crystal  space group  method  remark  result
Ba4InGe  P-1  r2SCAN  -  unit cell volume 525.0 Å³; number of atoms in the cell 12
GaTi5  Cmmm  SOGGA11  -  unit cell volume 210.1 Å³; number of formula units Z 2; volume per atom 17.51 Å³
1T-TiSSe  -  LDA  -  unit cell volume 55.62 Å³; number of atoms in the cell 3
Ga5RuHf  P4/mmm  PBEsol  -  unit cell volume 115.4 Å³; number of atoms in the cell 7
Rh4MgLa2Ge3  P-4m2  r2SCAN  -  unit cell volume 188.4 Å³; number of atoms in the cell 10
Sr3AlO4F  I4/mcm  r2SCAN  -  unit cell volume (Z = 4) 509.0 Å³
AlPd6Sb  Amm2  PBEsol  -  unit cell volume 721.9 Å³; number of atoms in the cell 48; volume per atom 15.04 Å³
Fe4CoRh  F-43m  SevenNet-l3i5 (machine-learned potential)  -  unit cell volume (24 atoms) 288.7 Å³
Ga12Mn12Mg5  I-43m  PBE  -  unit cell volume (58 atoms) 890.9 Å³; volume per atom 15.36 Å³
Mg3Sn2O5  I4/mmm  SevenNet-l3i5 (machine-learned potential)  doubtful: it relaxed to a cell whose proportions differ from the given one's by over 8%  unit cell volume (Z = 2) 311.4 Å³
Dy4Si2O7S3  I41/amd  r2SCAN  -  unit cell volume 1846 Å³; number of atoms in the cell 128
RbYTe2O6  Pnma  B3LYP  -  unit cell volume (40 atoms) 794.0 Å³; volume per atom 19.85 Å³
Zn4MgSe2Te3  I-4m2  SevenNet-l3i5 (machine-learned potential)  -  unit cell volume (20 atoms) 558.8 Å³; volume per atom 27.94 Å³
Ba2UNiO6  Fm-3m  PBEsol+U  -  unit cell volume 563.5 Å³; number of formula units Z 4
HgTl2O2  P21/c  rev-vdW-DF2  -  unit cell volume (Z = 2) 229.5 Å³
IrTe2I  Pca21  r2SCAN+rVV10  -  unit cell volume 439.8 Å³; number of formula units Z 4; volume per atom 27.49 Å³
tetragonal CeC2  I4/mmm  PBE  -  unit cell volume 89.82 Å³; number of formula units Z 2
Ag2NaCl3  I4/mmm  PBEsol  -  unit cell volume 247.0 Å³; number of formula units Z 2
CaMgRa2Se4  P2/m  r2SCAN+D3(BJ)  -  unit cell volume (Z = 1) 243.8 Å³
LaAl2Ge2  P-3m1  PBEsol  -  unit cell volume (Z = 1) 109.9 Å³
Pt5Lu2Si2  P4/mmm  HSE06  -  unit cell volume (Z = 1) 150.0 Å³
Sr4Se3S  R-3m  r2SCAN  -  unit cell volume (hexagonal axes) 720.5 Å³; number of formula units Z 3
CaCu5-type Pt5Sr  -  PBE  -  unit cell volume 114.4 Å³; number of atoms in the cell 6
HfTa2Si3C6  P3m1  HSE06  -  unit cell volume 149.7 Å³; number of atoms in the cell 12; volume per atom 12.47 Å³
SiB2O5  P3121  r2SCAN+rVV10  -  unit cell volume (Z = 3) 259.2 Å³
CeZnIn  P63/mmc  PBEsol  -  unit cell volume (6 atoms) 134.7 Å³; volume per atom 22.45 Å³
Pd2BaAs2  P4/mmm  PET-MAD-S 1.6 (machine-learned potential)  -  unit cell volume (5 atoms) 111.0 Å³
LiGeAs  R3m  r2SCAN  -  unit cell volume (hexagonal axes, Z = 3) 183.6 Å³
Sr2CN2F2  P-3m1  PBEsol  -  unit cell volume (7 atoms) 115.5 Å³
TiMoCu  P4/nmm  PBEsol  -  unit cell volume (Z = 2) 85.09 Å³
BiLiO3  R-3c  SevenNet-l3i5+D3(BJ) (machine-learned potential)  -  unit cell volume (hexagonal axes) 366.3 Å³; number of formula units Z 6; volume per atom 12.21 Å³
Ru3GeSi2  P4/mmm  PBEsol  -  unit cell volume 76.27 Å³; number of atoms in the cell 6